DFT results

Crystal, Space group, Functional, Result
silver oxide (AgO2), Fd-3m, PET-OMat-S (machine-learned potential), unit cell volume 758.6 Å³; number of formula units Z 16
Cs2CuAsSe4, Fddd, r²SCAN+rVV10, unit cell volume (64 atoms) 2063 Å³